Task: estimate the band alignment in G0W0 (on r²SCAN's bands) result for the (112) surface of Zn2TeS (space group P-4m2).
Answer: IP (G0W0, most stable surface) 6.35 eV and surface G0W0 electron affinity 4.07 eV